Calculated properties

At the AFQMC on cohesion (with the RPA's size correction) level, Mg3ZnS4 in P-43m shows a cohesive energy from auxiliary-field quantum Monte Carlo of 3.778 eV atom⁻¹ and a relative correlation contribution to the cohesive energy of 29 %.
According to AFQMC on cohesion (with the RPA's size correction), Li2SrSiTe4 in I-42m has a cohesive energy from auxiliary-field quantum Monte Carlo of 3.41 eV atom⁻¹ and a relative correlation contribution to the cohesive energy of 38 %.